Computed values

1. MgPbSnS3 [P3m1]: BEEF-vdW unit cell volume (Z = 1) 142.9 Å³, volume per atom 23.82 Å³
2. Ga2NP [Pmm2]: r²SCAN unit cell volume (12 atoms) 184.3 Å³
3. BaGa(BO3)F2 [P63/m]: r²SCAN unit cell volume 198.7 Å³, number of atoms in the cell 16
4. Sc2Rh4ZnAl [P4/mmm]: r²SCAN unit cell volume 118.3 Å³, number of formula units Z 1
5. Fe2SSe [P-6m2]: MACE-MPA-0 (machine-learned potential) unit cell volume (4 atoms) 56.36 Å³
6. Ga4O5 [Pc]: r²SCAN conventional cell volume (72 atoms) 846.0 Å³
7. Ba2Pd4GaSn [Pnnm]: r2SCAN+rVV10 unit cell volume (Z = 2) 390.6 Å³
8. Sc2GaN3 [C2/m]: GGA-PBE conventional cell volume 263.9 Å³, number of formula units Z 4